formula; symmetry; theory; bulk modulus [GPa]
WCrAl2; #99; r2SCAN meta-GGA; 185
Ca12Zn6In; Im-3; r2SCAN meta-GGA; 27